When Ca2Ba2As2O (space group I4/mmm, no. 139) is calculated with r²SCAN+rVV10, the mn* parallel to the (001) plane is 0.19 m₀ and the conduction-band effective mass along c is 1.2 m₀. We ran r²SCAN+rVV10 on the indium phosphide InP5 (space group Pmc2_1, no. 26) and found that its effective electron mass in the b direction is 0.29 m₀, its conduction-band effective mass along c is 0.69 m₀ and its a-axis electron effective mass is 0.76 m₀.